Calculated properties

With r2SCAN+U, we obtain for ULaBa2O6 (I4/m) a conventional cell volume (20 atoms) of 352.8 Å³.
With r2SCAN+rVV10, we obtain for LaBO3 (R-3c) a conventional cell volume (hexagonal axes) of 416.1 Å³, a number of atoms in the cell of 30 and a volume per atom of 13.87 Å³.
With GGA-PBEsol, we obtain for Al3Cu2Rh (P-3m1) a conventional cell volume (Z = 1) of 77.91 Å³.
Calculations on InAg2Y2 (P4/mbm) with r²SCAN yield a conventional cell volume of 238.3 Å³ and a number of atoms in the cell of 10.
With HSE, we obtain for Sn3Zn14Mg4PbTe2O32 (C2) a conventional cell volume of 1282 Å³ and a number of atoms in the cell of 112.
With GFN1-xTB (tight binding), we obtain for Pt (Fm-3m) a conventional cell volume of 69.21 Å³ and a number of atoms in the cell of 4.
With MACE-MPA-0 (machine-learned potential), we obtain for Ir5Nb3Ta (Imm2) a conventional cell volume (18 atoms) of 287.5 Å³.
With SevenNet-l3i5+D3(BJ) (machine-learned potential), we obtain for NbTaLi2O6 (R-3) a conventional cell volume (hexagonal axes) of 323.4 Å³ and a number of formula units Z of 3.
With PET-OMAD-S (machine-learned potential), we obtain for Al2PAs (F-43m) a conventional cell volume (64 atoms) of 1384 Å³.
Calculations on Pt2Pd2GeSi3 (Pm) with GGA-PBE yield a conventional cell volume of 124.9 Å³ and a number of formula units Z of 1.
Calculations on Cr5B2P (I4/mcm) with r²SCAN yield a conventional cell volume of 321.9 Å³ and a number of formula units Z of 4.
With r2SCAN+rVV10, we obtain for InPbLiBr4 (P21/m) a conventional cell volume (14 atoms) of 422.1 Å³.